## TiAuAl2 in P4/mmm
DFT (PBEsol) results
unit cell volume: 62.44 Å³
number of atoms in the cell: 4
volume per atom: 15.61 Å³

## Sc3Pd2Zn in P4/mmm
PET-OMat-S (machine-learned potential) results
conventional cell volume: 110.5 Å³
number of formula units Z: 1